[r2SCAN meta-GGA] Sc4Pt2AgZn [#166]: energy above the hull (EAH) = 12 meV/atom, cohesive energy (E_coh) = 4.83 eV atom⁻¹, DOS at EF = 0.56 per eV per atom, bare Sommerfeld coefficient = 10.64 mJ/(mol K²), volumetric mass density = 8.44 g/cm3, formation energy with SOC = -0.849 eV atom⁻¹
[PBEsol+DMFT] CoSi [#59]: γ = 7.992 mJ/(mol K²) [expt.: CoSi (P213): Sommerfeld coefficient 1.3 mJ/(mol K²)]